Simulation summary

Formula	Symmetry	Case	Theory	Remark	Result
HfO2	Pca21	Al on Hf's site next to Sc on Hf's site	HSE06	the host may rearrange around Al_Hf–Sc_Hf(0); the host may rearrange around Al_Hf(+1); the host may rearrange around Sc_Hf(+1)	association energy (> 0 is attractive) for Fermi level at the host's own trapped hole's level 0.92 eV
beta-trisilicon tetranitride	-	Mg_Si-Hf_Si associate	HSE06	the host may rearrange around Hf_Si–Mg_Si(+1)	association energy (> 0 is attractive) for p-type limit, EF = Ev 0.68 eV
θ-Al2O3	C2/m	Hf on Al's site next to Si on Al's site	HSE06	-	association energy (> 0 is attractive) for (Hf_Al-Si_Al)²⁺ formed from Hf_Al⁺ + Si_Al⁺ -0.42 eV; association energy (> 0 is attractive) for (Hf_Al-Si_Al)⁰ formed from Hf_Al⁻ + Si_Al⁺ 1.32 eV; association energy (> 0 is attractive) for (Hf_Al-Si_Al)⁻ formed from Hf_Al⁻ + Si_Al⁰ 1.49 eV; association energy (> 0 is attractive) for (Hf_Al-Si_Al)²⁻ formed from Hf_Al⁻ + Si_Al⁻ 1.33 eV